Calculated properties

Compound	Space group	Case	Functional	Mean atomic volume [Å^3/atom]
hexagonal Pd2Ge	P-62m	-1% biaxial strain in the (0001) plane	MS-B86bl	14.7